Simulation summary

compound, space group, functional, result
AgCuCdGeSe₄, I-4, HSE06 with spin–orbit coupling, "relaxation-time-normalized electrical conductivity of the undoped crystal parallel to the a axis at 600 K 0.0021 ×10¹⁸ per Ω m s; relaxation-time-normalized electrical conductivity of the undoped crystal parallel to the a axis at 900 K 0.047 ×10¹⁸ per Ω m s; conductivity-to-relaxation-time ratio (undoped, c direction, 600 K) 0.0022 ×10¹⁸ per Ω m s; conductivity-to-relaxation-time ratio (undoped, c direction, 900 K) 0.049 ×10¹⁸ per Ω m s"
SbAsSe₃, P2₁/m, HSE06 with spin–orbit coupling, "σ/τ (no doping, third principal direction, T = 300 K) 5.9e-05 ×10¹⁸ per Ω m s; σ/τ (no doping, third principal direction, T = 600 K) 0.029 ×10¹⁸ per Ω m s; σ/τ (no doping, third principal direction, T = 900 K) 0.30 ×10¹⁸ per Ω m s"